BaCu2Si [P63/mmc]
functional: r2SCAN meta-GGA
crystal density: 5.72 g/cm^3
energy above the convex hull of competing phases: -23 meV/atom
energy of cohesion: 3.92 eV/atom
N(EF): 0.38 per eV per atom

Ga3WN5 [#7]
functional: r2SCAN+rVV10
crystal density: 7.50 g/cm^3
energy above the convex hull of competing phases: 68 meV/atom
energy of cohesion: 5.19 eV/atom

SrCuZnF7 [P21/m]
functional: r2SCAN meta-GGA
crystal density: 4.60 g/cm^3
energy above the convex hull of competing phases: -17 meV/atom
energy of cohesion: 4.06 eV/atom

B-type Lu2O3
functional: r2SCAN meta-GGA
crystal density: 10.28 g/cm^3
energy above the convex hull of competing phases: 43 meV/atom
energy of cohesion: 7.25 eV/atom
experiment: Lu2O3 (Ia-3): density = 9.4 g/cm³ (powder)

Li3Nb7O19 [#176]
functional: r2SCAN meta-GGA
remark: elastically unstable
crystal density: 4.81 g/cm^3

Sc7N [#166]
functional: r2SCAN meta-GGA
crystal density: 3.18 g/cm^3
energy above the convex hull of competing phases: 14 meV/atom
energy of cohesion: 4.66 eV/atom
N(EF): 0.60 per eV per atom

Mg2AuGa8 [#123]
functional: r2SCAN meta-GGA
crystal density: 6.66 g/cm^3
energy above the convex hull of competing phases: 119 meV/atom
energy of cohesion: 2.73 eV/atom
N(EF): 0.39 per eV per atom

Fe3Rh2PtNi2 [#8]
functional: r2SCAN meta-GGA
crystal density: 11.10 g/cm^3
average nearest-neighbor distance ⟨dNN⟩: 2.553 Å
unit-cell parameter a: 17.20 Å
cell parameter along the b axis: 2.706 Å
cell parameter along the c axis: 4.417 Å
angle between the a and c axes of the conventional cell: 93.36 deg

amorphous Ni69Si31 alloy
functional: r2SCAN meta-GGA
remark: a learned potential made the glass
mass per unit volume: 7.476 g/cm^3
average coordination number Z: 11.893
mean bond length ⟨d⟩: 2.470 Å
formation energy per atom (E_form): -0.397 eV/atom

CrB [#62]
functional: r2SCAN meta-GGA
crystal density: 6.18 g/cm^3
energy above the convex hull of competing phases: 32 meV/atom
energy of cohesion: 5.23 eV/atom
N(EF): 0.87 per eV per atom
experiment: CrB (Cmcm): density = 6.2 g/cm³ (single crystal)

Ni3Mn2Cr(PO4)6 [P1]
functional: r2SCAN+U
crystal density: 3.59 g/cm^3

BaPdLiGa [#160]
functional: r2SCAN meta-GGA
crystal density: 5.408 g/cm^3
average nearest-neighbor distance ⟨dNN⟩: 2.732 Å
unit-cell parameter a: 4.484 Å
cell parameter along the c axis: 16.95 Å
average nearest-neighbor distance at the 6-coordinate Li site: 2.671 Å

Sc2TiO5 [Cmc21]
functional: r2SCAN meta-GGA
crystal density: 3.62 g/cm^3
energy of cohesion: 7.03 eV/atom

PrFeO4 [P21/c]
functional: r2SCAN meta-GGA
crystal density: 6.22 g/cm^3

Pd4Au3 [#166]
functional: r2SCAN meta-GGA
crystal density: 14.99 g/cm^3
energy above the convex hull of competing phases: 82 meV/atom
energy of cohesion: 3.82 eV/atom
N(EF): 0.90 per eV per atom

irarsite (IrAsS) [P213]
functional: r2SCAN meta-GGA
crystal density: 10.13 g/cm^3
average nearest-neighbor distance ⟨dNN⟩: 2.347 Å
unit-cell parameter a: 5.811 Å
average nearest-neighbor distance at the 6-coordinate Ir site: 2.429 Å
experiment: IrAsS (pyrite-type derivative): density = 10.23 g/cm³ (298 K, X-ray density)